Task: estimate the PET-OMat-S (machine-learned potential) result for CN3Ti8 (space group P2/m).
Answer: unit cell volume 151.5 Å³ and number of formula units Z 1

Q: What does r2SCAN give for the scandium zirconium tin oxide Sc6ZrSnO2 (space group Cm)?
A: The unit cell volume (Z = 2) is 373.1 Å³.

Q: What does rev-vdW-DF2 give for Cu6Zn2N (space group Fm-3m)?
A: The unit cell volume is 429.1 Å³, the number of atoms in the cell is 36 and the volume per atom is 11.92 Å³.

Q: What does HSE06 give for GeMn4Sc4Si3 (space group Pm)?
A: The unit cell volume is 212.1 Å³ and the number of formula units Z is 1.

Q: What does LDA give for rhodium monoarsenide (space group P63/mmc)?
A: The unit cell volume (4 atoms) is 62.63 Å³.

Task: estimate the r2SCAN result for Rb2NaZn2H5C4O14 (space group P21/c).
Answer: unit cell volume 622.7 Å³, number of atoms in the cell 56 and volume per atom 11.12 Å³

Task: estimate the CHGNet 0.3.0 (machine-learned potential) result for lead diiodide (space group Pnma).
Answer: unit cell volume 576.1 Å³ and number of atoms in the cell 12

Q: What does PBE+D3 give for cubic boron arsenide?
A: The unit cell volume is 109.8 Å³, the number of formula units Z is 4 and the volume per atom is 13.72 Å³.

Q: What does r2SCAN give for the scandium nickel copper silicide Sc3NiCuSi (space group P21/m)?
A: The unit cell volume (12 atoms) is 210.1 Å³ and the volume per atom is 17.51 Å³.

Q: What does revTPSS give for BeSiAs2 (space group R3m)?
A: The unit cell volume (hexagonal axes, 12 atoms) is 227.6 Å³.

Task: estimate the BEEF-vdW result for the lanthanum molybdenum carbide La2Mo2C3 (space group C2/m).
Answer: unit cell volume (Z = 2) 232.5 Å³ and volume per atom 16.61 Å³

Q: What does r2SCAN give for the La-Ag-Sn compound La3Ag4Sn4 (space group Immm)?
A: The unit cell volume (Z = 2) is 558.4 Å³.

Task: estimate the LDA result for silicon disulfide (space group P21/c).
Answer: unit cell volume (Z = 4) 255.9 Å³ and volume per atom 21.32 Å³

Task: estimate the r2SCAN+rVV10 result for SrCa2N2 (space group P-3m1).
Answer: unit cell volume (Z = 1) 91.20 Å³

Q: What does PBEsol give for the Cu-Al compound Cu7Al (space group Fm-3m)?
A: The unit cell volume (Z = 4) is 373.1 Å³.

Task: estimate the PBEsol result for the Mn-Co-Ni compound Mn3CoNi8 (space group Pmmm).
Answer: unit cell volume 128.6 Å³ and number of atoms in the cell 12

Q: What does PBEsol give for the Pd-Pt-Sn compound PdPtSn8 (space group C222)?
A: The unit cell volume is 470.3 Å³ and the number of atoms in the cell is 20.

Task: estimate the r2SCAN+D4 result for Cl7SSb (space group Fmm2).
Answer: unit cell volume 2192 Å³, number of formula units Z 8 and volume per atom 30.44 Å³

Q: What does r2SCAN give for parascandolaite (potassium magnesium trifluoride)?
A: The unit cell volume (5 atoms) is 63.10 Å³.

Q: What does r2SCAN give for half-Heusler CoMnTe?
A: The unit cell volume is 199.7 Å³, the number of atoms in the cell is 12 and the volume per atom is 16.64 Å³.

Q: What does LDA give for the Sr-Mg compound Sr4Mg3 (space group I4/mmm)?
A: The unit cell volume is 505.8 Å³, the number of atoms in the cell is 14 and the volume per atom is 36.13 Å³.

Task: estimate the r2SCAN result for the cesium gallium telluride CsGaTe2 (space group I-4m2).
Answer: unit cell volume 295.3 Å³ and number of formula units Z 2

Task: estimate the r2SCAN+rVV10 result for SrAu2GeS2Se2 (space group C2).
Answer: unit cell volume (16 atoms) 403.7 Å³ and volume per atom 25.23 Å³

Q: What does r2SCAN give for ordered CsTa0.25Nb0.75N2 (space group P-4)?
A: The unit cell volume (16 atoms) is 340.3 Å³.

Task: estimate the PET-OMat-S (machine-learned potential) result for the Ti-Ni compound TiNi5 (space group P63/mmc).
Answer: unit cell volume 282.3 Å³ and number of formula units Z 4

Task: estimate the PBE+U result for MnO6Te2 (space group P21/c).
Answer: unit cell volume 278.1 Å³ and number of formula units Z 2

Q: What does PBEsol give for the Ag-Al-Cu compound AgAl2Cu2 (space group P4/m)?
A: The unit cell volume (10 atoms) is 136.6 Å³.

Task: estimate the r2SCAN result for the copper tantalum oxide Cu2TaO3 (space group P2/c).
Answer: unit cell volume (12 atoms) 159.8 Å³

Task: estimate the PBE result for the lithium zinc cadmium arsenide Li2ZnCdAs2 (space group P-4m2).
Answer: unit cell volume 116.4 Å³ and number of formula units Z 1

Task: estimate the r2SCAN-L result for elemental silver (space group Im-3m).
Answer: unit cell volume (2 atoms) 35.72 Å³ and volume per atom 17.86 Å³

Task: estimate the LDA result for Al2AsP (space group R3m).
Answer: unit cell volume (hexagonal axes) 256.8 Å³ and number of formula units Z 3

Q: What does PBE give for Zn4SSeTe2 (space group Pm)?
A: The unit cell volume is 205.0 Å³ and the number of formula units Z is 1.